We ran r2SCAN with HSE06 band edges on interstitial Be in BeCN2 [I-42d] and found that its full width at half maximum of the emission band at room temperature for hole capture at charge +1 is 1.12 eV.
We ran r2SCAN+rVV10 with HSE06 band edges on a S-site vacancy (V_{S}) in Sr6SeS5 [C2/m] (Wyckoff site 4g, x = 0, y = 0.33, z = 0) (remark: further charges may be stable) and found that its luminescence band width at room temperature for capture of an electron by the defect with charge +2 is 0.39 eV.
We ran r2SCAN with HSE06 band edges on an O interstitial (O_{i}) in cubic CeO2 (remark: further charges may be stable) and found that its full width at half maximum of the emission band at room temperature for hole capture at charge -2 is 0.44 eV.
When an interstitial W atom (W_{i}) in Si2CN4 [Aea2] is calculated with hybrid DFT (HSE06), the luminescence band width at room temperature for capture of an electron by the defect with charge +1 is 0.74 eV.